Simulation summary

| crystal | space group | functional | SOC-induced valence-band spin splitting [meV] | VB spin-splitting coefficient α [eV Å] | CB spin splitting [meV] | conduction-band spin-splitting constant α [eV Å] |
|---|---|---|---|---|---|---|
| C₁₅H₁₂N₂O | P1̄ | r2SCAN+SOC | 0.00 | 0.00 | 0.00 | 0.00 |